Simulation summary

NaLaO₄ in #88 by r2SCAN => magnetic moment per formula unit 0.00 μB
Ba6Pt2PI3 in C2/m by r²SCAN+rVV10 => magnetic moment 0.81 μB/formula unit